DFT results

Within DFT (r2SCAN), Sc₃Zr₂In₃(114) (space group Immm, No. 71) is found to have a WF of 4.0 eV.

Ca₅Bi (space group Cmmm, No. 65) was studied in DFT (r2SCAN), where its mean Bader effective charge QB of Bi equals -2.31 e.